Computed values

When Sb replacing Sn (SbSn) in SnS2 (stannic sulfide) in #166 (position 3a, x/a = 0, y/b = 0, z/c = 0) is calculated with r2SCAN+rVV10 with HSE06 band edges, the unpaired electrons (charge +1) is 0.00, the unpaired electrons (charge 0) is 1 and the unpaired electrons (charge -1) is 0.00.
We ran r2SCAN with HSE06 band edges on a vacancy on the Li sublattice (VLi) in MgCa2Li4Si2N6 in #12 (remark: further charges may be stable) and found that its unpaired electrons (charge 0) is 1 and its unpaired electrons (charge -1) is 0.00.
We ran r2SCAN with HSE06 band edges on Cl replacing O (ClO) in wurtzite beryllium monoxide in #186 and found that its unpaired electrons (charge +1) is 0.00, its unpaired electrons (charge 0) is 1 and its unpaired electrons (charge -1) is 0.00.
When Mg replacing In (MgIn) in In2Te3 (indium sesquitelluride) in #109 is calculated with r2SCAN+rVV10 with HSE06 band edges (remark: further charges may be stable), the unpaired electrons (charge 0) is 1 and the unpaired electrons (charge -1) is 0.00.
When a N self-interstitial (N_i) in BaSiN2 in #64 is calculated with r2SCAN with HSE06 band edges, the unpaired electrons (charge +2) is 1, the unpaired electrons (charge 0) is 1, the unpaired electrons (charge -1) is 0.00 and the unpaired electrons (charge -2) is 1.
We ran r2SCAN with HSE06 band edges on Nb replacing Hf (NbHf) in Hf2MgO5 in #63 and found that its unpaired electrons (charge +1) is 0.00, its unpaired electrons (charge 0) is 1 and its unpaired electrons (charge -1) is 2.
When In replacing Sn (InSn) in SnZrS3 in #62 is calculated with r2SCAN+rVV10 with HSE06 band edges, the unpaired electrons (charge +1) is 0.00, the unpaired electrons (charge 0) is 1 and the unpaired electrons (charge -1) is 0.00.
When a Pd self-interstitial (Pd_i) in PdSe2O5 in #15 is calculated with r2SCAN+rVV10 with HSE06 band edges, the unpaired electrons (charge +1) is 1 and the unpaired electrons (charge 0) is 0.00.
We ran r2SCAN with HSE06 band edges on a Sn-on-Zn antisite (SnZn) in wurtz-kesterite SnZnLi2Se4 and found that its unpaired electrons (charge +2) is 0.00, its unpaired electrons (charge +1) is 1, its unpaired electrons (charge 0) is 0.00, its unpaired electrons (charge -1) is 1 and its unpaired electrons (charge -2) is 0.00.
We ran r2SCAN with HSE06 band edges on an Al self-interstitial (Al_i) in Al2Mo3O12 (aluminium molybdate) in #60 (remark: further charges may be stable) and found that its unpaired electrons (charge +3) is 0.00, its unpaired electrons (charge +2) is 1 and its unpaired electrons (charge 0) is 1.
We ran r2SCAN with HSE06 band edges on Al replacing Sn (AlSn) in SnSrF6 in #225 (remark: further charges may be stable) and found that its unpaired electrons (charge 0) is 1 and its unpaired electrons (charge -1) is 0.00.
We ran r2SCAN with HSE06 band edges on a vacancy on the Sr sublattice (VSr) in Sr2BN2F in #62 (4c position, (x, y, z) = (0.18, 0.25, 0.52)) (remark: further charges may be stable) and found that its unpaired electrons (charge -1) is 1 and its unpaired electrons (charge -2) is 0.00.
When a vacancy on the Sr sublattice (VSr) in Sr2PO3N in #62 (4c position, (x, y, z) = (0.16, 0.25, 0.58)) is calculated with r2SCAN with HSE06 band edges, the unpaired electrons (charge -1) is 1 and the unpaired electrons (charge -2) is 0.00.
When an Y-on-As antisite (YAs) in chernovite (yttrium orthoarsenate) is calculated with r2SCAN with HSE06 band edges, the unpaired electrons (charge -2) is 0.00.
When N on S's site in TbSF in P4/nmm is calculated with r2SCAN with HSE06 band edges, the unpaired electrons (charge +2) is 1, the unpaired electrons (charge +1) is 0.00 and the unpaired electrons (charge -1) is 0.00.